| Formula | Space group | Case | Functional | Remark | Specific surface energy [J/m2] |
|---|---|---|---|---|---|
| Pd3Zn5 | Cmmm | (221) surface, ending in PdZn over PdZn3 | r2SCAN | - | 1.2 |
| C₁₀H₁₀N₈Ni | P1̄ | (110)-oriented surface, H-terminated, with a half layer of C₆H₄N₆, C, HN, C, H, Ni, H, N, CHN, H, CH, C₃HN₂, C₃HN₂, CH, H, CHN, N, H, Ni, H, C, HN, C, H, C₆H₄N₆, H, C and N beneath | r2SCAN+rVV10 | - | 0.3 |
| Ti₃ZnO | Cmcm | (010)-oriented surface, terminated by a half layer of O, with Ti beneath | r2SCAN | - | 2.1 |
| Y2CuSn6 | Cmmm | (131) surface | r2SCAN | - | 0.8 |
| CaY₂Se₄ | P2/m | (001)-oriented surface | r2SCAN | - | 0.5 |
| Ag₂Al | C2/c | (100)-oriented surface, 3.5 Å film | PET-MAD-S 1.6 (machine-learned potential) | - | 1.1 |
| ordered Sb₂Se₀.₇₅S₂.₂₅ | P1̄ | (012)-oriented surface | r2SCAN+rVV10 | - | 0.3 |
| CuCd₂InS₄ | I4̄ | (102)-oriented surface | r2SCAN+rVV10 | - | 0.6 |
| Sr₂ThO₄ | Pbam | (111)-oriented surface | r2SCAN | - | 1.0 |
| PtAu₄Ag₄ | I4/mmm | (110)-oriented surface, 12.1 Å film | PET-OMat-S (machine-learned potential) | - | 0.8 |
| Ta₄MoC₄ | I4/m | (001)-oriented surface | r2SCAN | - | 2.0 |
| Cs4RuO4 | I4/m | (100) surface, 17.0 Å film | WC | not the ground state; doubtful: it includes the strain energy of another functional's geometry | 0.4 |
| KHf2TiN4 | Pm | (001) surface | PBEsol | - | 0.5 |
| Na₃MgBiSe | Cc | (223̄)-oriented surface | r2SCAN+rVV10 | - | 0.4 |
| Pd3AsSe | C2/m | (001) surface, 12.8 Å film | LDA | doubtful: it includes the strain energy of another functional's geometry | 0.7 |
| Rb₂TiIr₂WO₁₂ | Cm | (112̄)-oriented surface | r2SCAN | perhaps lowered by a distortion | 0.8 |
| CoPd₃S₄ | P4₂/m | (100)-oriented surface | PBEsol | - | 0.6 |
| ThCo | P6₃/mmc | (101̄1)-oriented surface, no spin | r2SCAN+rVV10 | - | 1.6 |
| La₃Pt₂NiIn₃ | P6̄2m | (101̄0)-oriented surface, 19.7 Å film | LDA | doubtful: it includes the strain energy of another functional's geometry | 1.3 |
| Ca₂Ta₂O₇ | C2/m | (110)-oriented surface, 16.3 Å film | AM05 | doubtful: it includes the strain energy of another functional's geometry | 0.8 |
| Ba₃Sn₂P₄ | P2₁/c | (130)-oriented surface | r2SCAN+rVV10 | - | 0.7 |
| orthorhombic perovskite LaYO₃ | - | (001)-oriented surface | r2SCAN | - | 1.2 |
| YScPd₄Sn₂ | R3̄m | (112̄0)-oriented surface, 6.9 Å film | LDA | doubtful: it includes the strain energy of another functional's geometry | 1.5 |
| monoclinic As₂Se₃ | - | (021)-oriented surface, terminated by 2 Se, with As beneath | r2SCAN+rVV10 | - | 0.4 |